| Formula | Space group | Functional | Result |
|---|---|---|---|
| Ag<sub>3</sub>InO<sub>2</sub> | No. 51 | PBE | unit cell volume 239.7 Å³; number of atoms in the cell 12 |
| CsLiSiP2 | C2/m | r2SCAN+rVV10 | volume of the unit cell 484.4 Å³; number of formula units Z 4; volume per atom 24.22 Å³ |
| δ-Al<sub>3</sub>Pd<sub>2</sub> | - | HSE06 | cell volume (Z = 1) 79.43 Å³ |
| Ga<sub>2</sub>V<sub>3</sub>HfC<sub>2</sub> | No. 156 | rev-vdW-DF2 | unit cell volume 103.9 Å³; number of atoms in the cell 8; volume per atom 12.98 Å³ |
| Nb<sub>2</sub>TaTiN<sub>4</sub> | No. 156 | PBEsol | conventional cell volume (8 atoms) 81.32 Å³ |
| PN<sub>2</sub>Br<sub>5</sub> | No. 1 | HSE06+D3(BJ) | cell volume V (8 atoms) 244.3 Å³ |
| SnAlAu<sub>2</sub>Sr | No. 129 | r2SCAN | unit-cell volume (Z = 2) 231.1 Å³; volume per atom 23.11 Å³ |
| MoSbF6 | R-3 | PBEsol | unit cell volume (hexagonal axes) 388.3 Å³; number of formula units Z 3; volume per atom 16.18 Å³ |
| CsBeVS3 | P21/m | r2SCAN | unit-cell volume 553.0 Å³; number of atoms in the cell 24; volume per atom 23.04 Å³ |
| C15 Pt<sub>2</sub>Ce | - | r2SCAN+D4 | unit cell volume 463.2 Å³; number of formula units Z 8; volume per atom 19.30 Å³ |
| Pt<sub>6</sub>PdCa<sub>2</sub>SrB<sub>2</sub> | No. 166 | r2SCAN | volume of the conventional unit cell (hexagonal axes) 605.2 Å³; number of atoms in the cell 36; volume per atom 16.81 Å³ |
| PdAs<sub>2</sub>S<sub>4</sub> | No. 29 | r2SCAN+rVV10 | unit-cell volume 611.2 Å³; number of formula units Z 4 |